Computed values

[r²SCAN] Cs2PbClI3Br2 (Fmm2): highest zone-centre vibration of the computed cell = 226.2 cm⁻¹
[rVV10] Bi₃SbTe₆ (Cm): highest zone-centre vibration of the computed cell = 144.2 cm⁻¹, energy of mixing from Sb2Te3 and Bi2Te3 in the P-3m1 structure = 0.94 meV/atom
[r²SCAN] CaBiF₅ (C2/c): highest zone-centre vibration of the computed cell = 434.6 cm⁻¹
[MACE-MPA-0+D3(BJ) (machine-learned potential)] ScSb₃Ga₄O₁₂ (P2): highest zone-centre vibration of the computed cell = 699.5 cm⁻¹
[HSE06] Na₄ZnP₂ (R3̄m): highest zone-centre vibration of the computed cell = 417.5 cm⁻¹
[PET-OMAD-S (machine-learned potential)] BaSrCd2Sb4 (P4mm), 1 + 1 superlattice: highest zone-centre vibration of the computed cell = 155.9 cm⁻¹
[PBEsol] Na₂HOCl (P2₁/m): highest zone-centre vibration of the computed cell = 3624 cm⁻¹
[PBEsol] Sn₃Ge₃S₂Te₄ (Cm) (remark: doubtful: the cells may differ in a second way, such as a distortion that only some of them made, so their differences needn't come from the stated change): highest zone-centre vibration of the computed cell = 196.9 cm⁻¹
[PET-MAD-S 1.6 (machine-learned potential)] BaHfP₂ (C2/m): highest zone-centre vibration of the computed cell = 329.1 cm⁻¹
[MACE-MPA-0 (machine-learned potential)] MgLu₃O (R3̄m), constrained to the MgGd₃O lattice: highest zone-centre vibration of the computed cell = 230.2 cm⁻¹
[PBEsol] Cs₄Cu₃AgPo₄ (I4̄2m): highest zone-centre vibration of the computed cell = 114.2 cm⁻¹
[r²SCAN] Sr2Ti2SnO8 (C2/m): highest zone-centre vibration of the computed cell = 677.8 cm⁻¹
[HSE06+D3] Tl₄H₄Te₃Se (P1): highest zone-centre vibration of the computed cell = 4305 cm⁻¹
[PBEsol] ZnSiAsP (I2₁2₁2₁): highest zone-centre vibration of the computed cell = 459.4 cm⁻¹, energy of mixing from ZnSiP2 and ZnSiAs2 in the I-42d structure = 7.680 meV/atom
[r²SCAN] TaIrCoAl (R3m), (110) biaxial strain, ε = -3%: highest zone-centre vibration of the computed cell = 353.2 cm⁻¹, largest spin moment on one atom = 1.611 μB, energy relative to the unstrained cell = 37.54 meV/atom, mean in-plane stress, positive in tension = -14.72 GPa
[PET-OMat-S (machine-learned potential)] BaYZnAg₃ (Cc): highest zone-centre vibration of the computed cell = 156.8 cm⁻¹
[r²SCAN+D3(BJ)] KRbMg2Sb2 (P4mm): highest zone-centre vibration of the computed cell = 277.7 cm⁻¹
[r²SCAN+D3(BJ)] Al₂SeSH₂ (P1): highest zone-centre vibration of the computed cell = 4368 cm⁻¹
[HSE06+D3] InCl2Br (Cm): highest zone-centre vibration of the computed cell = 273.8 cm⁻¹